Simulation summary

Task: estimate the DFT (r2SCAN) result for LiCuMnS$_2$ (Fdd2).
Answer: conventional cell volume (Z = 8) 707.6 Å³

Q: What does r²SCAN+U give for NaSr$_3$MoO$_6$ (C2/c)?
A: The unit-cell volume is 630.5 Å³ and the number of formula units Z is 4.

Q: What does DFT (r2SCAN) give for YC$_8$ (P6/mmm)?
A: The volume of the unit cell (9 atoms) is 93.19 Å³.

Q: What does hybrid DFT (HSE06) give for SrMg2Pt (Cmcm)?
A: The volume of the unit cell (16 atoms) is 401.7 Å³ and the volume per atom is 25.11 Å³.

Task: estimate the optB86b-vdW result for Y$_4$Te$_2$Br$_3$ (P$\bar{3}$m1).
Answer: unit cell volume (9 atoms) 260.7 Å³

Task: estimate the r²SCAN+rVV10 result for Mn$_4$Br$_5$Cl$_5$ (Cm).
Answer: volume of the conventional unit cell 698.0 Å³ and number of atoms in the cell 28

Task: estimate the DFT-PBEsol result for CsFe(CN)$_3$ (R3m).
Answer: volume of the conventional unit cell (hexagonal axes) 361.9 Å³, number of formula units Z 3 and volume per atom 15.08 Å³

Q: What does HSEsol give for Pd2HfIn (Fm-3m)?
A: The unit cell volume is 273.6 Å³ and the number of formula units Z is 4.

Q: What does r²SCAN+rVV10 give for MoO2Cl2 (Pmc21)?
A: The unit-cell volume (Z = 2) is 238.9 Å³.

Task: estimate the DFT-PBEsol result for Ta$_3$Sn (Pm$\bar{3}$n).
Answer: cell volume V (8 atoms) 145.6 Å³

Q: What does r²SCAN+rVV10 give for Pb$_3$HgO$_3$ (R$\bar{3}$)?
A: The unit cell volume (hexagonal axes) is 991.6 Å³, the number of atoms in the cell is 42 and the volume per atom is 23.61 Å³.

Task: estimate the r²SCAN+rVV10 result for Ag2InGaS4 (I-4).
Answer: cell volume 363.2 Å³, number of atoms in the cell 16 and volume per atom 22.70 Å³

Q: What does DFT (r2SCAN) give for Nb$_3$Ni$_5$Sb$_5$ (C2)?
A: The unit cell volume (26 atoms) is 508.8 Å³ and the volume per atom is 19.57 Å³.

Task: estimate the PET-MAD-S 1.6 (machine-learned potential) result for B4 MgO.
Answer: conventional cell volume (4 atoms) 47.17 Å³

Task: estimate the MEAM (force field) result for MnCo$_4$Ni$_2$ (Cm).
Answer: volume of the conventional unit cell (Z = 2) 156.0 Å³

Q: What does DFT-PBEsol give for HfNb$_2$B$_4$ (Immm)?
A: The unit cell volume (14 atoms) is 148.0 Å³.

Q: What does DFT (r2SCAN) give for CdSe (P6$_3$mc)?
A: The volume of the unit cell is 461.4 Å³ and the number of atoms in the cell is 16.

Task: estimate the DFT (r2SCAN) result for Ga2Al2AsSb3 (C2).
Answer: volume of the unit cell 440.1 Å³ and number of formula units Z 2

Task: estimate the PET-OMat-S (machine-learned potential) result for Ta$_3$V$_3$Co$_{10}$ (Imm2).
Answer: cell volume V (Z = 2) 393.4 Å³ and volume per atom 12.29 Å³

Q: What does DFT (r2SCAN) give for ScCoH$_6$ (C2/m)?
A: The volume of the conventional unit cell (32 atoms) is 208.3 Å³.

Q: What does MACE-MPA-0+D3(BJ) (machine-learned potential) give for BaSr$_2$Hf$_3$O$_9$ (P4/mmm)?
A: The volume of the unit cell is 212.9 Å³, the number of formula units Z is 1 and the volume per atom is 14.19 Å³.

Q: What does PET-MAD-S 1.6 (machine-learned potential) give for Zn5STe4 (I-4)?
A: The unit cell volume is 529.7 Å³, the number of formula units Z is 2 and the volume per atom is 26.49 Å³.

Q: What does SevenNet-l3i5 (machine-learned potential) give for face-centered cubic Mo?
A: The unit cell volume (4 atoms) is 64.58 Å³.

Task: estimate the SevenNet-l3i5 (machine-learned potential) result for MoPt$_2$Co (Cmcm).
Answer: conventional cell volume (16 atoms) 229.4 Å³

Q: What does DFT-PBEsol give for ScTi$_4$CoPd$_{14}$ (P4/mmm)?
A: The volume of the conventional unit cell (Z = 1) is 288.6 Å³.

Q: What does r²SCAN+U give for Ag$_3$NiNbO$_5$ (P$\bar{1}$)?
A: The unit cell volume (Z = 4) is 542.0 Å³ and the volume per atom is 13.55 Å³.

Task: estimate the PET-OMAD-S+D3(BJ) (machine-learned potential) result for InGeAsS (P3m1).
Answer: unit cell volume (Z = 1) 92.37 Å³

Task: estimate the SevenNet-0 (machine-learned potential) result for AlB$_3$N$_2$Sb$_2$ (P3m1).
Answer: unit cell volume 103.0 Å³ and number of atoms in the cell 8

Q: What does DFT-PBEsol give for Au$_2$SiSTe$_2$ (I4mm)?
A: The unit cell volume (Z = 2) is 268.3 Å³.

Task: estimate the DFT (r2SCAN) result for ScHf$_6$N (C2/c).
Answer: conventional cell volume 644.5 Å³ and number of atoms in the cell 32

Task: estimate the DFT-PBEsol result for TiAsH (F-43m).
Answer: unit-cell volume (Z = 4) 182.4 Å³

Task: estimate the DFT (r2SCAN) result for Ti$_2$MnGe$_2$ (P4/mbm).
Answer: unit cell volume (10 atoms) 155.9 Å³